Formula	Space group	Functional	Result
monoclinic Cs-Rb-Cd-Pb compound Cs3RbCd2Pb2	No. 6	PET-OMat-S (machine-learned potential)	conventional cell volume 393.8 Å³; number of formula units Z 1
rhombohedral NbW2B6 (niobium tungsten boride)	No. 166	HSE06	conventional cell volume (hexagonal axes) 238.7 Å³; number of formula units Z 3; volume per atom 8.839 Å³
trigonal K-Zn-Sn-Bi compound K2ZnSnBi2	No. 156	HISS	conventional cell volume 230.4 Å³; number of formula units Z 1
PbSnO3	P4mm	MACE-MPA-0 (machine-learned potential)	conventional cell volume 71.42 Å³; number of formula units Z 1; volume per atom 14.28 Å³
monoclinic Al4As2Se3	No. 8	r2SCAN+rVV10	conventional cell volume (Z = 4) 861.1 Å³; volume per atom 23.92 Å³
hexagonal EuPtSi (europium platinum silicide)	No. 187	PBE	conventional cell volume 65.55 Å³; number of formula units Z 1; volume per atom 21.85 Å³
Pt3Sb	Pm-3m	r²SCAN	conventional cell volume (Z = 1) 66.76 Å³
CuCo2As2O8	P-1	r²SCAN	conventional cell volume (Z = 1) 155.7 Å³
monoclinic Zr-Ni-Pd compound Zr3Ni5Pd4	No. 12	r²SCAN	conventional cell volume (Z = 2) 343.9 Å³
monoclinic Fe-Rh-Ir compound Fe6RhIr3	No. 11	r²SCAN	conventional cell volume (20 atoms) 264.6 Å³
trigonal ZrPtS3Te	No. 156	LDA	conventional cell volume (6 atoms) 128.0 Å³
rhombohedral Al2V2Re2O15 (aluminum vanadium rhenium oxide)	No. 166	LDA	conventional cell volume (hexagonal axes) 974.0 Å³; number of atoms in the cell 63